Computed values

Within MACE-MPA-0 (machine-learned potential), wurtzite aluminium nitride is found to have a unit cell volume of 42.71 Å³ and a number of atoms in the cell of 4. CaAl2S4 (I-4) was studied in r2SCAN, where its unit cell volume (14 atoms) equals 324.1 Å³. Within r2SCAN+rVV10, AtInS (P21/c, No. 14) is found to have a unit cell volume (Z = 4) of 407.5 Å³ and a volume per atom of 33.96 Å³. Zn2SnSiN4 (Pc) was studied in PET-MAD-S 1.6 (machine-learned potential), where its cell volume V equals 188.7 Å³ and its number of formula units Z equals 2.